DFT (r2SCAN) predicts that Sc3TiTa3N8 (space group R-3m) has a bulk modulus K of 254 GPa. DFT (r2SCAN) predicts that Mg3Zn2In (space group Cmmm) has an average volume per atom of 19.2 Å3/atom. DFT (r2SCAN) predicts that ZrSc2LaO (space group P4/mmm, no. 123) has a density of states at the Fermi energy of 1.15 per eV per atom. DFT (r2SCAN) gives Zn3B7O13F boracite (T = 300 K) a median phonon MFP for thermal transport of 58 nm, a median group velocity vg of the heat carriers of 4.4 km s⁻¹ and a median lifetime of the phonons responsible for heat conduction of 12 ps. DFT (r2SCAN) gives Co2WSi6 (space group C222) a lowest zone-centre optic mode frequency (negative when imaginary) of -42.07 cm-1. r²SCAN+rVV10 gives monoclinic As2Te3(001) on top of monoclinic As2S3(010) an interfacial work of separation of 0.258 J/m², a shortest film–substrate distance of 2.99 angstrom and a potential step due to the interface dipole of 0.00778 eV. the RPA on formation and cohesion (on r²SCAN's orbitals) gives La2PtZn (space group P21/m) a formation energy E_f at the RPA level of -0.683 eV per atom. DFT (r2SCAN) gives AgCu2Pd6 (space group P-6m2, no. 187) a real part ε1 of the complex permittivity for 633 nm light of -9.6 and an imaginary part of the dielectric function at 633 nm of 17. DFT (r2SCAN) predicts that TlHf2C (space group R-3m, no. 166) has a decomposition energy (negative if stable) of 19 meV per atom and a DOS(EF) of 0.24 per eV per atom. r²SCAN+U and HSE06 predicts that NiCaP2O7 (space group P-1, no. 2) has a wavenumber of the most intense infrared band of 1134 cm-1, an IR intensity of the most intense mode of 986 km/mol, a total infrared absorption intensity of 7474 km/mol and a highest polar LO phonon frequency of 1247 cm-1. DFT (r2SCAN) gives CaZr4Ru5 (space group P4/mmm) a minimum Zr–Ru interatomic distance of 2.70 angstrom and a minimum Ca–Ru interatomic distance of 3.06 angstrom. hybrid DFT (HSE06) gives In2Au3Pd3 (space group Pmmm, no. 47) (uniaxial strain ε = -1.5% along [001]) a computed band gap Eg of 0.00 eV. r²SCAN with spin–orbit coupling gives mobile holes (h⁺) in BeMgSi2As4 (space group I-4, no. 82) a 600 K Seebeck coefficient when doped to 1e+18 carriers per cubic centimeter of 620 uV/K, a 600 K Seebeck coefficient when doped to 1e+19 carriers per cubic centimeter of 423 uV/K, a 600 K Seebeck coefficient when doped to 1e+20 carriers per cubic centimeter of 238 uV/K and a 600 K Seebeck coefficient when doped to 1e+21 carriers per cubic centimeter of 105 uV/K. DFT (r2SCAN) gives InPd5Si (space group P4/mmm, no. 123) an elastic stiffness constant C11 of 225 GPa, an elastic stiffness constant C12 of 154 GPa, an elastic stiffness constant C13 of 129 GPa, an elastic stiffness constant C33 of 238 GPa, an elastic stiffness constant C44 of 60.5 GPa and an elastic stiffness constant C66 of 93.3 GPa. DFT (r2SCAN) predicts that AuLi3F6 (space group R3, no. 146) has a density ρ of 5.231 g/cm³, a mean NN distance of 1.952 angstrom, an a of 5.124 angstrom, a length of lattice vector c of 13.89 angstrom and a ⟨d⟩ from the Au site to its 6 NNs of 2.129 angstrom. hybrid DFT (HSE06) predicts that CuAgPO3 (space group Pc) has an average volume per atom of 16.3 Å3/atom. r²SCAN+U+rVV10 predicts that PdCo2RbBr8 (space group P-1, no. 2) has an electron effective mass of 7.60 m_0. r²SCAN+U gives melilite-type V2CoK2O7 (T = 300 K) a cubic anharmonicity of the forces at classical thermal amplitudes as a percentage of the harmonic term of 16. hybrid DFT (HSE06) predicts that ZrSnF6 (space group P2/c) has a computed band gap Eg of 5.03 eV. r²SCAN+D3(BJ) gives MoZrHfS6 (space group P312, no. 149) a length of lattice vector c of 5.807 angstrom. r²SCAN with spin–orbit coupling gives Cu2AgLiO2 (space group Ibam, no. 72) a spin splitting of the valence band of 0.00 meV, a linear spin-splitting coefficient for holes of 0.00 eV Å, a spin splitting of the conduction band of 0.00 meV and a linear spin-splitting coefficient of the conduction band of 0.00 eV Å. r²SCAN+rVV10 with HSE06 band edges predicts that fluorine incorporated on the tellurium sublattice in ordered ZnTe0.5Se0.5 (space group I-42d, no. 122) (growth conditions giving the lowest defect formation energy) has a formation energy (EF = Eg/2) of 1.56 eV. r²SCAN+rVV10 gives bcc Mo(100) on top of rock-salt NdSb(100) an interfacial work of separation of 3.42 J/m², a shortest film–substrate distance of 2.91 angstrom and a CPD of -0.0996 eV. DFT (r2SCAN) gives Cu4Pd8La (space group I4/mmm, no. 139) a density of states at the Fermi energy of 0.37 per eV per atom.